DFT results

- Ir3Cr (Pm-3m): r2SCAN μ0M 0.28 T, modulus of the electron spin polarization P(EF) 46 %, energy of the lowest non-ferromagnetic order relative to the ferromagnetic state 97 meV per magnetic atom
- TiMn3Cu2S8 (R-3m): r2SCAN μ0M 0.52 T, spin polarization at EF 99 %
- CrGaCuO4 (P4122): r²SCAN+U μ0M 0.33 T
- Sc2Gd3S7 (Cm): r2SCAN μ0M 0.31 T, spin polarization at EF -7 %
- Sn2ZnLa3 (Pnma): r2SCAN μ0M 0.065 T, spin polarization at EF 71 %
- URe2 (Cmcm): r2SCAN μ0M 0.35 T, spin polarization at EF 35 %
- Zn4CrMg (F-43m): r2SCAN μ0M 0.52 T, spin polarization at EF -51 %
- Pu3NiRb2O12 (R-3m): r2SCAN μ0M 0.23 T
- HfCr2TlO8 (P2/c): r²SCAN+U μ0M 0.057 T, spin polarization at EF 100 %
- Cu4CsCl7 (Pmn21): r²SCAN+U+rVV10 μ0M 0.082 T, spin polarization at EF -100 %
- GaFe6Ti (P4/mmm): r2SCAN μ0M 1.56 T, spin polarization at EF -43 %
- Eu2NI (R-3m): r²SCAN+rVV10 μ0M 1.68 T, spin polarization at EF 100 %
- Fe16Sr16O43 (P-1): r²SCAN+U μ0M 0.20 T, spin polarization at EF 28 %
- Ra2CuO6H6 (P21/c): r2SCAN μ0M 0.067 T
- HgRa2F8 (Immm): r2SCAN μ0M 0.045 T, spin polarization at EF 56 %
- Ga2Co4Y2Ca (C2/m): r2SCAN μ0M 0.36 T, spin polarization at EF 47 %
- CsAlVF6 (Imma): r²SCAN+U μ0M 0.26 T
- Ni9MgGe2 (P4/mmm): r2SCAN μ0M 0.19 T, spin polarization at EF -66 %
- VCr2ScO6 (R3): r²SCAN+U μ0M 0.23 T
- Ti6SnBi (Pm-3): r2SCAN μ0M 0.48 T, spin polarization at EF -40 %
- MoCs3F8 (Cmc21): r²SCAN+U μ0M 0.049 T
- Na2Pb3PaSe6 (C2/m): r²SCAN+rVV10 μ0M 0.035 T
- PaGaTlCl6 (P-31c): r²SCAN+rVV10 μ0M 0.039 T
- AlPt3Fe2 (Cmmm): r2SCAN μ0M 0.99 T, spin polarization at EF -49 %
- NiCrO(PO4) (C2/c): r²SCAN+U μ0M 0.14 T
- Ga2Ti5Sb (I4/mcm): r2SCAN μ0M 0.16 T, spin polarization at EF -9 %
- FeCoMg30O32 (P4/mmm): r²SCAN+U μ0M 0.020 T
- Mn3Ni12Cu (P4/mmm): r2SCAN μ0M 1.23 T, spin polarization at EF -60 %
- SrPa(BO3)2 (R-3): r2SCAN μ0M 0.086 T
- Fe7Ge (I4/mmm): r2SCAN μ0M 2.23 T, spin polarization at EF -32 %
- Mn3O2F6 (Pc): r²SCAN+U μ0M 1.03 T
- triiron tetraoxide (Fe3O4) (Cc): r²SCAN+U μ0M 0.00 T, energy of the lowest non-ferromagnetic order relative to the ferromagnetic state -164 meV per magnetic atom; vs experimental value: Fe3O4 (magnetite, Fd-3m): saturation magnetisation 0.603 T (298 K)